HSE gives hexagonal RuScTi [P6̄2m] a unit cell volume (9 atoms) of 159.4 Å³. MACE-MPA-0 (machine-learned potential) gives cubic CsRbTe [F4̄3m] a unit cell volume of 665.3 Å³ and a number of atoms in the cell of 12. r²SCAN predicts that NdZnPO [R-3m] has a unit cell volume (hexagonal axes) of 427.0 Å³ and a number of atoms in the cell of 24. GGA-PBE gives rhombohedral Hg₃PbSe₂Te₂ [R3m] a unit cell volume (hexagonal axes) of 674.2 Å³ and a number of formula units Z of 3. WC gives cubic BaZrO3 [Pm-3m] a unit cell volume of 73.55 Å³ and a number of atoms in the cell of 5. r²SCAN predicts that tetragonal perovskite CdF₃Rb has a unit cell volume of 342.2 Å³, a number of formula units Z of 4 and a volume per atom of 17.11 Å³. HSE predicts that tetragonal CMoN₃Zr₃ [P4/mmm] has a unit cell volume (Z = 1) of 92.32 Å³ and a volume per atom of 11.54 Å³. r2SCAN+rVV10 gives tetragonal Br₆K₂Os [I4/mmm] a unit cell volume of 535.9 Å³, a number of atoms in the cell of 18 and a volume per atom of 29.77 Å³.